According to MACE-MPA-0 (machine-learned potential), SnTiSrBaO$_{6}$ (P4$_{2}$/mmc, no. 131) (remark: doubtful: the cells may differ in a second way, such as a distortion that only some of them made, so their differences needn't come from the stated change) has a volume of the conventional unit cell of 267.4 Å³ and a number of atoms in the cell of 20.

According to GGA-PBEsol, intermetallic ZrRu$_{3}$ (Pm$\bar{3}$m, no. 221) has a volume of the conventional unit cell (4 atoms) of 59.82 Å³ and a volume per atom of 14.96 Å³.

According to MS1, the lithium barium calcium antimonide Li$_{2}$BaCaSb$_{2}$ (P$\bar{3}$m1, no. 164) has a volume of the conventional unit cell of 169.4 Å³ and a number of atoms in the cell of 6.

According to BLYP, PdNa$_{2}$ClBr$_{3}$ (Amm2, no. 38) has a volume of the conventional unit cell of 421.1 Å³, a number of atoms in the cell of 14 and a volume per atom of 30.08 Å³.

At the r²SCAN level, GaLaOSeS (P2$_{1}$/m, no. 11) shows a volume of the conventional unit cell of 390.1 Å³ and a number of formula units Z of 4.

According to HSE, intermetallic PtPdAgMg (Pmmm, no. 47) has a volume of the conventional unit cell of 63.53 Å³ and a number of atoms in the cell of 4.

According to PET-OMAD-S (machine-learned potential), K$_{4}$BrCl$_{3}$ (Pm$\bar{3}$m, no. 221) has a volume of the conventional unit cell of 253.5 Å³ and a number of formula units Z of 1.

According to rev-vdW-DF2, the vanadium tungsten selenide VWSe$_{4}$ (P$\bar{6}$m2, no. 187) has a volume of the conventional unit cell of 121.9 Å³ and a number of atoms in the cell of 6.